Computed values

Cu3Au-type Pt3Ti, point defect Zr_Ti, 1 out of 8 | HSE | energy of substitution -0.75 eV
Fe5Al2Si [Fmmm], Ga substituting for Si, 1 in 4 | r²SCAN (remark: doubtful: it relaxed to a cell whose proportions differ from the given one's by over 8%) | energy of substitution 0.51 eV
BiSn2Au6 [C2/c], point defect Sb_Bi, 1 out of 4 | r²SCAN | energy of substitution 0.10 eV
ZnSiO3 [Ibam], point defect Sn_Si, 1 out of 12 | AM05 (remark: doubtful: it includes the strain energy of another functional's geometry) | energy of substitution 4.81 eV
thortveitite-type Sc2Ge2O7, point defect P_Ge, 1 out of 6 | r2SCAN+D3(BJ) | energy of substitution 0.21 eV
thortveitite-type Sc2Si2O7, point defect C_Si, 1 out of 6 | GGA-PBEsol | energy of substitution 5.98 eV
CrGdO3 [Pnma], point defect F_O (4-fold site), 1 out of 24 | GGA-PBEsol (remark: not the ground state) | energy of substitution 0.76 eV
Zn2Au4YMg [R-3m], point defect Sc_Y, 1 out of 4 | r²SCAN | energy of substitution 0.51 eV
CaMg4Rh [Pmma], Cd substituting for Mg (6-fold site), 1 in 16 | PET-OMat-S (machine-learned potential) | energy of substitution -0.06 eV
Ti5In3 [P63/mcm], Pb substituting for In, 1 in 12 | MS0 (remark: doubtful: it includes the strain energy of another functional's geometry) | energy of substitution -0.21 eV
YSI, point defect Br_S in a sheet, 1 out of 12 | SCAN+rVV10 (remark: doubtful: it includes the strain energy of another functional's geometry) | energy of substitution 1.63 eV
Al3In4P4As3 [Cm], point defect Ge_P (site 3 of 4), 1 out of 12 | r2SCAN+rVV10 | energy of substitution 1.94 eV
Pd2LaBaSb2 [P-3m1], point defect Bi_Sb, 1 out of 8 | r²SCAN | energy of substitution 0.63 eV
Ni3Ca2As4 [P4mm], point defect Pb_As (5-fold site), 1 out of 16 | r²SCAN (remark: doubtful) | energy of substitution 1.43 eV
Al2Zn4Ag3 [C2/m], point defect Pt_Ag (next to 2 Ag, 4 Al and 6 Zn), 1 out of 12 | rev-vdW-DF2 (remark: doubtful: it includes the strain energy of another functional's geometry) | energy of substitution -1.56 eV
cubic double perovskite NbAlSr2O6, point defect Ta_Nb, 1 out of 4 | GGA-PBEsol (remark: doubtful) | energy of substitution -0.67 eV
2H-TaSe2 [P63/mmc], N substituting for Se, 1 in 16 | rVV10 | energy of substitution 0.47 eV
Sn3CdO4 [P21/m], point defect N_O (site 1 of 4), 1 out of 16 | rVV10 | energy of substitution 3.93 eV
Al2Au4Mn [I4/mmm], point defect Mg_Mn, 1 out of 4 | DFT-LDA (remark: doubtful: it includes the strain energy of another functional's geometry) | energy of substitution -1.08 eV
CuAgF6 [R-3], point defect Zn_Cu, 1 out of 4 | r²SCAN (remark: doubtful: two programs disagree under PBEsol) | energy of substitution -1.03 eV
SrHOBr [C2/m], point defect N_O, 1 out of 8 | HSE | energy of substitution 5.24 eV
Ru7Sc4Ge6 [Im-3m], point defect Bi_Ge, 1 out of 12 | vdW-DF3-opt1 (remark: doubtful: it includes the strain energy of another functional's geometry) | energy of substitution 1.45 eV
α-SnS [Pnma], As substituting for S, 1 in 16 | r²SCAN | energy of substitution 1.69 eV
Zn3CdS3Te [Cm], point defect P_S (site 3 of 3), 1 out of 12 | GGA-PBEsol | energy of substitution 1.30 eV